Calculated properties

| Crystal | Symmetry | Case | Functional | ⁵⁷Fe IS range over all sites [mm/s] | Iron-57 quadrupolar splitting (QS) [mm/s] |
|---|---|---|---|---|---|
| Zn2Fe7O12 | I4_1/amd | element: Fe | r2SCAN | 0.05 | 0.39 |